crystal, space group, theory, result
hexagonal FeRh₃, "P6₃/mmc, No. 194", DFT-r2SCAN, NN Fe–Rh separation 2.65 angstrom
monoclinic CsZnZrTe₃, "P2₁/m, No. 11", r2SCAN+rVV10, NN Zn–Te separation 2.61 angstrom; NN Zr–Te separation 2.88 angstrom; NN Cs–Te separation 3.77 angstrom